We ran HSE06 with spin–orbit coupling on electrons as charge carriers in NaLuS2 in R-3m and found that its largest ratio of power factor to scattering time at room temperature is 13 ×10¹⁰ W/(m K² s), its largest ratio of power factor to scattering time at 600 K is 35 ×10¹⁰ W/(m K² s) and its largest ratio of power factor to scattering time at 900 K is 63 ×10¹⁰ W/(m K² s).
We ran HSE06 with spin–orbit coupling on electrons as charge carriers in SrGa2B2O7 in Cmcm and found that its largest ratio of power factor to scattering time at room temperature is 2.7 ×10¹⁰ W/(m K² s), its largest ratio of power factor to scattering time at 600 K is 7.6 ×10¹⁰ W/(m K² s) and its largest ratio of power factor to scattering time at 900 K is 14 ×10¹⁰ W/(m K² s).
We ran r²SCAN with spin–orbit coupling on electrons as charge carriers in InBF4 in Pmn21 and found that its largest ratio of power factor to scattering time at room temperature is 13 ×10¹⁰ W/(m K² s), its largest ratio of power factor to scattering time at 600 K is 37 ×10¹⁰ W/(m K² s) and its largest ratio of power factor to scattering time at 900 K is 58 ×10¹⁰ W/(m K² s).
We ran r²SCAN with spin–orbit coupling on holes in BaAs3 in C2/m (remark: The undoped crystal's own electrons and holes change the coefficient by 10 μV/K or more up to 10²⁰ per cm³ at 300 K, up to 10²⁰ at 600 K and up to 10²⁰ at 900 K, and the second set's often at heavier doping and lower temperature too. Those values, of which some even have their sign reversed, hang on the overlap, and on giving electrons and holes the same relaxation time. r2SCAN can close a real gap) and found that its largest ratio of power factor to scattering time at room temperature is 2.6 ×10¹⁰ W/(m K² s), its largest ratio of power factor to scattering time at 600 K is 6.2 ×10¹⁰ W/(m K² s) and its largest ratio of power factor to scattering time at 900 K is 8.4 ×10¹⁰ W/(m K² s).
When electrons as charge carriers in Ba3Ca2Si2N6 in C2/c is calculated with HSE06 with spin–orbit coupling, the largest ratio of power factor to scattering time at room temperature is 3.0 ×10¹⁰ W/(m K² s) and the largest ratio of power factor to scattering time at 600 K is 7.4 ×10¹⁰ W/(m K² s).
When electrons as charge carriers in Cs2SrV4O12 in P4/mmm is calculated with HSE06 with spin–orbit coupling, the largest ratio of power factor to scattering time at room temperature is 5.0 ×10¹⁰ W/(m K² s), the largest ratio of power factor to scattering time at 600 K is 9.8 ×10¹⁰ W/(m K² s) and the largest ratio of power factor to scattering time at 900 K is 11 ×10¹⁰ W/(m K² s).
We ran HSE06 with spin–orbit coupling on electrons in Ba2YTaO6 in I4/m and found that its largest ratio of power factor to scattering time at room temperature is 19 ×10¹⁰ W/(m K² s), its largest ratio of power factor to scattering time at 600 K is 55 ×10¹⁰ W/(m K² s) and its largest ratio of power factor to scattering time at 900 K is 90 ×10¹⁰ W/(m K² s).
When electrons as charge carriers in Ca2Ag3AsO6 in C2/m is calculated with r²SCAN with spin–orbit coupling, the largest ratio of power factor to scattering time at room temperature is 3.4 ×10¹⁰ W/(m K² s), the largest ratio of power factor to scattering time at 600 K is 9.3 ×10¹⁰ W/(m K² s) and the largest ratio of power factor to scattering time at 900 K is 17 ×10¹⁰ W/(m K² s).
When positive charge carriers (holes) in CaZn2F6 in C2/m is calculated with HSE06 with spin–orbit coupling, the largest ratio of power factor to scattering time at room temperature is 19 ×10¹⁰ W/(m K² s), the largest ratio of power factor to scattering time at 600 K is 31 ×10¹⁰ W/(m K² s) and the largest ratio of power factor to scattering time at 900 K is 36 ×10¹⁰ W/(m K² s).
When electrons as charge carriers in Sr3Lu2O6 in I4/mmm is calculated with r²SCAN with spin–orbit coupling, the largest ratio of power factor to scattering time at room temperature is 5.8 ×10¹⁰ W/(m K² s), the largest ratio of power factor to scattering time at 600 K is 17 ×10¹⁰ W/(m K² s) and the largest ratio of power factor to scattering time at 900 K is 28 ×10¹⁰ W/(m K² s).
When electrons as charge carriers in Cs2S3 in Cmc21 is calculated with r²SCAN with spin–orbit coupling, the largest ratio of power factor to scattering time at room temperature is 5.4 ×10¹⁰ W/(m K² s), the largest ratio of power factor to scattering time at 600 K is 15 ×10¹⁰ W/(m K² s) and the largest ratio of power factor to scattering time at 900 K is 24 ×10¹⁰ W/(m K² s).
When positive charge carriers (holes) in Y4Te3Se2S2 in C2/m is calculated with HSE06 with spin–orbit coupling, the largest ratio of power factor to scattering time at room temperature is 17 ×10¹⁰ W/(m K² s), the largest ratio of power factor to scattering time at 600 K is 24 ×10¹⁰ W/(m K² s) and the largest ratio of power factor to scattering time at 900 K is 24 ×10¹⁰ W/(m K² s).
We ran HSE06 with spin–orbit coupling on electrons as charge carriers in cinnabar HgTe and found that its largest ratio of power factor to scattering time at room temperature is 12 ×10¹⁰ W/(m K² s).
When positive charge carriers (holes) in B2 ScIr in Pm-3m is calculated with HSE06 with spin–orbit coupling, the largest ratio of power factor to scattering time at room temperature is 14 ×10¹⁰ W/(m K² s), the largest ratio of power factor to scattering time at 600 K is 39 ×10¹⁰ W/(m K² s) and the largest ratio of power factor to scattering time at 900 K is 63 ×10¹⁰ W/(m K² s).
We ran HSE06 with spin–orbit coupling on positive charge carriers (holes) in marcasite-type RuSb2 and found that its max. power factor/τ (Seebeck magnitude ≥ 100 μV/K, T = 300 K) is 20 ×10¹⁰ W/(m K² s).
We ran r²SCAN with spin–orbit coupling on electrons in Cu2TiTe3 in C2/m (remark: The undoped crystal's own electrons and holes change the coefficient by 10 μV/K or more up to 10²⁰ per cm³ at 300 K, up to 10²⁰ at 600 K and up to 10²¹ at 900 K, and the second set's often at heavier doping and lower temperature too. Those values, of which some even have their sign reversed, hang on the overlap, and on giving electrons and holes the same relaxation time. r2SCAN can close a real gap) and found that its largest ratio of power factor to scattering time at room temperature is 8.9 ×10¹⁰ W/(m K² s), its largest ratio of power factor to scattering time at 600 K is 11 ×10¹⁰ W/(m K² s) and its largest ratio of power factor to scattering time at 900 K is 9.0 ×10¹⁰ W/(m K² s).
When electrons in CaBiO3 in R3 is calculated with HSE06 with spin–orbit coupling, the largest ratio of power factor to scattering time at room temperature is 10 ×10¹⁰ W/(m K² s), the largest ratio of power factor to scattering time at 600 K is 27 ×10¹⁰ W/(m K² s) and the largest ratio of power factor to scattering time at 900 K is 46 ×10¹⁰ W/(m K² s).
When electrons in CaTa2O6 in C2/m is calculated with r²SCAN with spin–orbit coupling, the largest ratio of power factor to scattering time at room temperature is 16 ×10¹⁰ W/(m K² s), the largest ratio of power factor to scattering time at 600 K is 37 ×10¹⁰ W/(m K² s) and the largest ratio of power factor to scattering time at 900 K is 43 ×10¹⁰ W/(m K² s).
When electrons as charge carriers in CdC10N2H8I2 in Cmmm is calculated with r²SCAN with spin–orbit coupling, the largest ratio of power factor to scattering time at room temperature is 4.9 ×10¹⁰ W/(m K² s), the largest ratio of power factor to scattering time at 600 K is 7.2 ×10¹⁰ W/(m K² s) and the largest ratio of power factor to scattering time at 900 K is 8.0 ×10¹⁰ W/(m K² s).
We ran HSE06 with spin–orbit coupling on electrons as charge carriers in Cs2Ni3Se4 in Fmmm and found that its largest ratio of power factor to scattering time at room temperature is 23 ×10¹⁰ W/(m K² s), its largest ratio of power factor to scattering time at 600 K is 42 ×10¹⁰ W/(m K² s) and its largest ratio of power factor to scattering time at 900 K is 49 ×10¹⁰ W/(m K² s).
We ran r²SCAN with spin–orbit coupling on electrons in ZrNbO4F in P2221 and found that its largest ratio of power factor to scattering time at room temperature is 13 ×10¹⁰ W/(m K² s), its largest ratio of power factor to scattering time at 600 K is 27 ×10¹⁰ W/(m K² s) and its largest ratio of power factor to scattering time at 900 K is 38 ×10¹⁰ W/(m K² s).
When holes in AgAlGe2O6 in C2/c is calculated with r²SCAN with spin–orbit coupling, the largest ratio of power factor to scattering time at room temperature is 5.7 ×10¹⁰ W/(m K² s), the largest ratio of power factor to scattering time at 600 K is 7.3 ×10¹⁰ W/(m K² s) and the largest ratio of power factor to scattering time at 900 K is 6.8 ×10¹⁰ W/(m K² s).
When electrons in ZrSiO4 in I41/amd is calculated with HSE06 with spin–orbit coupling, the largest ratio of power factor to scattering time at room temperature is 32 ×10¹⁰ W/(m K² s), the largest ratio of power factor to scattering time at 600 K is 51 ×10¹⁰ W/(m K² s) and the largest ratio of power factor to scattering time at 900 K is 55 ×10¹⁰ W/(m K² s).
When electrons as charge carriers in Cu2Ga2SeS3 in C2 is calculated with HSE06 with spin–orbit coupling, the largest ratio of power factor to scattering time at room temperature is 1.7 ×10¹⁰ W/(m K² s), the largest ratio of power factor to scattering time at 600 K is 4.5 ×10¹⁰ W/(m K² s) and the largest ratio of power factor to scattering time at 900 K is 8.0 ×10¹⁰ W/(m K² s).